DFT results

monoclinic MoSe3 (P2) by r2SCAN+rVV10 → theoretical E_gap 1.44 eV
trigonal AgCl6NaTc (P-31c) by r2SCAN shifted to the HSE06 gap → direct absorption onset at α = 1 μm⁻¹ 2.90 eV, theoretical excess of the optical onset over the energy gap 0.13 eV, direct absorption onset at α = 10 μm⁻¹ 3.01 eV, direct absorption coefficient at 589 nm 0.00 per μm, photovoltaic efficiency limit of a 0.5 μm film from direct optical transitions 5.8 %
orthorhombic MnO3Sr2 (Immm) by r2SCAN → mean atomic volume 14.7 A^3/atom
rhombohedral NaO2Tl (R-3m) by r2SCAN shifted to the HSE06 gap → long-wavelength refractive index 2.14, clamped-ion dielectric permittivity ε(∞) 4.57, index of refraction n for 589 nm light 2.29, static electronic birefringence 0.102, birefringence (λ = 589 nm) 0.108, direct absorption onset at α = 1 μm⁻¹ 2.56 eV
monoclinic Cs2PaSe3 (C2/m) by r2SCAN+rVV10 → mean atomic volume 36.6 A^3/atom
monoclinic BaCa5Te6 (C2/m) by r2SCAN+rVV10 → rms displacement of Te along the a axis at 298 K 0.105 Å, RMS atomic displacement (Te, b axis, 298 K) 0.104 Å, u_rms of Te along c at 298 K 0.105 Å
tetragonal Ca2Pb2S3Te (I4/mmm) by MS0 → hole conductivity effective mass (directional harmonic mean) 0.145 m0, energy relative to the composition-weighted average of CaPbTe2 and CaPbS2 in their P4/mmm forms 76.38 meV per atom
tetragonal CuZr3 (P4/mmm) by r2SCAN → root-mean-square displacement of Zr along one axis at 0 K 0.039 Å, root-mean-square displacement of Cu along one axis at 0 K 0.053 Å
BiGa2S4 (P4/nnc), Se on S's site, in the growth that favours it most by r2SCAN with HSE06 band edges (remark: further charges may be stable) → energy of defect formation with the Fermi level at the gap centre 0.03 eV
ReSbOF10 (Cmmm) by r2SCAN+rVV10 → electron density-of-states effective mass 25 m0, effective density of states for electrons at T = 300 K 3.1e+21 cm^-3, spacing of the two lowest CBs 0.00 eV, mh 23 m0, mh* (DOS) 13 m0, effective density of states in the valence band at 300 K 1.2e+21 cm^-3
tetragonal Ga2Se6Sr3 (I4/mmm) by PBEsol → electronic density of states near the Fermi level (within about 0.4 eV) 0.224 states/eV per atom
monoclinic NbTiZn (C2/m) by r2SCAN → mean Bader charge on titanium atoms 0.83 e, mean Bader charge on niobium atoms -0.11 e, mean Bader charge on zinc atoms -0.72 e